HSEsol predicts that GePd2SiTi2 (#160) ((0001) in-plane biaxial strain of -1.2%) has a calculated energy gap of 1.0 eV.